First-principles data

crystal & space group & functional & result \\
\hline
Eu$_4$Cd$_2$TlPb & P4/mmm & r²SCAN & electric field gradient V$_{zz}$ at Eu 1.52 ×10²¹ V/m²; EFG asymmetry parameter η at the Eu site 0.41; absolute value of eQV_zz/h at the europium nucleus 33.1 MHz; highest pure quadrupole resonance frequency of europium 9.64 MHz; electric field gradient V$_{zz}$ at Tl -7.50 ×10²¹ V/m²; EFG asymmetry parameter η at the Tl site 0.97 \\
Ba$_2$ScHO$_3$ & I4mm & r²SCAN & electric field gradient V$_{zz}$ at Sc 4.29 ×10²¹ V/m²; EFG asymmetry parameter η at the Sc site 0.00; absolute value of eQV_zz/h at the scandium nucleus 22.8 MHz; highest pure quadrupole resonance frequency of scandium 4.89 MHz; electric field gradient V$_{zz}$ at H 0.136 ×10²¹ V/m²; EFG asymmetry parameter η at the H site 0.00 \\
CaAc$_2$InN & P4/mmm & r²SCAN+rVV10 & electric field gradient V$_{zz}$ at Ca -6.91 ×10²¹ V/m²; EFG asymmetry parameter η at the Ca site 0.00; absolute value of eQV_zz/h at the calcium nucleus 6.81 MHz; highest pure quadrupole resonance frequency of calcium 1.46 MHz; electric field gradient V$_{zz}$ at Ac -47.3 ×10²¹ V/m²; EFG asymmetry parameter η at the Ac site 0.27 \\
BaYCuCoO$_5$ & P4/nmm & r²SCAN+U & electric field gradient V$_{zz}$ at Ba 6.60 ×10²¹ V/m²; EFG asymmetry parameter η at the Ba site 0.00; absolute value of eQV_zz/h at the barium nucleus 37.7 MHz; highest pure quadrupole resonance frequency of barium 18.8 MHz; electric field gradient V$_{zz}$ at Y -1.49 ×10²¹ V/m²; EFG asymmetry parameter η at the Y site 0.00 \\
Au4Zn3 & Im-3m & r²SCAN & electric field gradient V$_{zz}$ at Zn -0.21 ×10²¹ V/m²; EFG asymmetry parameter η at the Zn site 0.00; absolute value of eQV_zz/h at the zinc nucleus 0.609 MHz; highest pure quadrupole resonance frequency of zinc 0.183 MHz \\
RbFeTeO$_6$ & P312 & r²SCAN+U & electric field gradient V$_{zz}$ at Rb -7.18 ×10²¹ V/m²; EFG asymmetry parameter η at the Rb site 0.00; absolute value of eQV_zz/h at the rubidium nucleus 23.2 MHz; highest pure quadrupole resonance frequency of rubidium 11.6 MHz; electric field gradient V$_{zz}$ at Fe 1.14 ×10²¹ V/m²; EFG asymmetry parameter η at the Fe site 0.00 \\
La(SeO3)F & P-1 & r²SCAN & electric field gradient V$_{zz}$ at F 2.14 ×10²¹ V/m²; EFG asymmetry parameter η at the F site 0.19 \\
Ba$_3$Sr$_2$Pd & Immm & r²SCAN & electric field gradient V$_{zz}$ at Sr -1.30 ×10²¹ V/m²; EFG asymmetry parameter η at the Sr site 0.04; absolute value of eQV_zz/h at the strontium nucleus 9.62 MHz; highest pure quadrupole resonance frequency of strontium 1.60 MHz; electric field gradient V$_{zz}$ at Pd -0.35 ×10²¹ V/m²; EFG asymmetry parameter η at the Pd site 0.52 \\